{"compound": "hexagonal Zr2PtPdSi2", "space_group": "P-6m2, No. 187", "method": "r2SCAN meta-GGA", "remark": "doubtful: it relaxed to a cell whose proportions differ from the given one's by over 8%", "lowest q = 0 optical phonon frequency ν_opt (minus sign if imaginary) [cm-1]": -151.0}
{"compound": "Ti4CN3", "space_group": "Pmmm", "method": "HISS", "lowest q = 0 optical phonon frequency ν_opt (minus sign if imaginary) [cm-1]": 169.1}
{"compound": "trigonal CsPbTlCl6", "space_group": "P312, No. 149", "method": "MACE-MPA-0 (machine-learned potential)", "lowest q = 0 optical phonon frequency ν_opt (minus sign if imaginary) [cm-1]": 33.26}
{"compound": "tetragonal Ca2CuPtN", "space_group": "P4/mmm, No. 123", "method": "HSE06 hybrid DFT", "lowest q = 0 optical phonon frequency ν_opt (minus sign if imaginary) [cm-1]": 34.03}
{"compound": "C15 TiCo2", "space_group": "Fd-3m", "system": "+1% biaxial strain in the (110) plane", "method": "DFT (PBEsol)", "lowest q = 0 optical phonon frequency ν_opt (minus sign if imaginary) [cm-1]": -39.68}
{"compound": "monoclinic MgV2Br6", "space_group": "C2/m, No. 12", "system": "on the lattice of MgV2Cl6", "method": "rVV10", "lowest q = 0 optical phonon frequency ν_opt (minus sign if imaginary) [cm-1]": 62.78}
{"compound": "In6P3AsSb2", "space_group": "P3m1", "method": "r2SCAN meta-GGA", "lowest q = 0 optical phonon frequency ν_opt (minus sign if imaginary) [cm-1]": 26.26}
{"compound": "tetragonal Pd2PtSn", "space_group": "P4/mmm, No. 123", "system": "-3% biaxial strain in the (001) plane", "method": "r2SCAN meta-GGA", "lowest q = 0 optical phonon frequency ν_opt (minus sign if imaginary) [cm-1]": 84.10}
{"compound": "rhombohedral LaInSe2", "space_group": "R3m, No. 160", "method": "DFT (PBEsol)", "lowest q = 0 optical phonon frequency ν_opt (minus sign if imaginary) [cm-1]": 45.88}
{"compound": "Sc3GaO", "space_group": "Pmmm", "method": "DFT (PBEsol)", "lowest q = 0 optical phonon frequency ν_opt (minus sign if imaginary) [cm-1]": 107.0, "electron-phonon coupling parameter": 0.314, "average distance an electron travels between collisions at 300 K [nm]": 5.837}
{"compound": "rhombohedral PtNi", "space_group": "R-3m, No. 166", "method": "CHGNet 0.3.0 (machine-learned potential)", "lowest q = 0 optical phonon frequency ν_opt (minus sign if imaginary) [cm-1]": -35.66}
{"compound": "BaPtZn", "space_group": "P63/mmc", "system": "+2% uniaxial strain along [11-20], other dimensions held", "method": "HSE06 hybrid DFT", "lowest q = 0 optical phonon frequency ν_opt (minus sign if imaginary) [cm-1]": 45.95}